Computed values

r2SCAN+rVV10 gives SrIn2NpCl8 [P2/m] an absolute local spin moment on Np including SOC of 3.39 μ_B and a total spin moment M_spin with spin–orbit coupling (SOC) of 3.02 μB per formula unit.
r2SCAN+rVV10 gives KIBr6 [P1] a calculated direct band gap of 1.64 eV and a calculated band gap with SOC of 1.54 eV.
r2SCAN meta-GGA gives La2Mg4RuPd [Amm2] an electron occupation of the 5d subshell per lanthanum atom of 2.6, an E_F-referenced center of mass of the occupied La 5d partial DOS of -1.85 eV, an electron occupation of the 4f subshell per lanthanum atom of 0.2, an E_F-referenced center of mass of the occupied La 4f partial DOS of -1.50 eV, an electron occupation of the 4d subshell per ruthenium atom of 7.8 and an E_F-referenced center of mass of the occupied Ru 4d partial DOS of -1.87 eV.
r2SCAN+rVV10 shifted to the HSE06 gap predicts that SrGeF4 [P4/nmm] has a n_o(589 nm) of 1.75 and a refractive index n in the crystallographic c direction at λ = 589 nm of 1.66.
r2SCAN+rVV10 with HSE06 band edges predicts that a tellurium self-interstitial in Ga2GeTe [I-42d] (defect formation energy minimized over growth conditions) (remark: further charges may be stable) has a formation energy E_f of the defect with charge +2 for a Fermi level at the top of the valence band of 3.33 eV, a formation energy E_f of the defect with charge +1 for a Fermi level at the top of the valence band of 3.20 eV, a formation energy E_f of the defect with charge 0 for a Fermi level at the top of the valence band of 3.17 eV, a formation energy E_f of the defect with charge -1 for a Fermi level at the top of the valence band of 4.29 eV and a formation energy E_f of the defect with charge -2 for a Fermi level at the top of the valence band of 5.23 eV.
GFN1-xTB (tight binding) gives Si3C [Imm2] a density of electronic states g(E) within roughly 0.2 eV on either side of the Fermi level of 0.244 states/eV per atom.
r2SCAN meta-GGA predicts that ordered Y2Mg0.5Zn0.5 [P4/mmm] has an atomic volume of 28.1 A^3/atom.
r2SCAN+rVV10 and r2SCAN predicts that Ca4Sb2Te [I-42d] has a maximum squared thickness-shear coupling factor of 1.2 %, a maximum effective transverse piezoelectric stress constant of a clamped thin film of 0.27 C/m² and a maximum energy harvesting figure of merit of 0.49 GPa.
r2SCAN meta-GGA gives CoNi2B [Pnma] an atomic volume of 9.2 A^3/atom.
r2SCAN meta-GGA predicts that BaGeB2Se6 [P1] has an electron occupation of the 5p subshell per barium atom of 6.0, a centre of gravity of the occupied Ba 5p states with respect to the top of the valence band of -12.77 eV, an electron occupation of the 4s subshell per germanium atom of 1.3, a centre of gravity of the occupied Ge 4s states with respect to the top of the valence band of -9.46 eV, an electron occupation of the 4p subshell per germanium atom of 2.3 and an electron occupation of the 2p subshell per boron atom of 2.3.
r2SCAN meta-GGA gives CaMgPt4 [F-43m] an ε_2^inter(0.5 eV) of 80, an ε_2^inter(0.75 eV) of 48, an ε_2^inter(1 eV) of 40, an ε_2^inter(1.25 eV) of 28, an ε_2^inter(1.5 eV) of 19 and an ε_2^inter(2 eV) of 16.
r2SCAN meta-GGA gives Sr5YO6 [C2/m] a lowest principal value of ρ_e-ph at 300 K from r2SCAN with any correction for spin-orbit interaction of 26.34 μΩ-cm.
DFT-LDA gives TaTi3Ge2 [I4mm] an atomic volume of 15.5 A^3/atom.
r2SCAN+U predicts that Cs3NiO3 [Pbca] has an atomic volume of 23.1 A^3/atom.
HSE06 hybrid DFT gives Ge on P's site in CdP2 [Pna21] (site 4a at 0.12 0.44 0.35) a transition level ε(+1/0) measured from the VBM of 0.17 eV, a transition level ε(+1/0) measured down from the CBM of 1.94 eV, a transition level ε(0/−1) measured from the VBM of 0.72 eV and a transition level ε(0/−1) measured down from the CBM of 1.40 eV.
r2SCAN+rVV10 predicts that CsSnSe2S [P-1] (temp. 300 K) has a cubic force at classical thermal amplitudes (% of harmonic) of 20, a percentage contribution of four-phonon processes to the scattering of heat-carrying phonons of 16 and a percentage of lattice thermal conductivity from wave-like tunnelling of 12.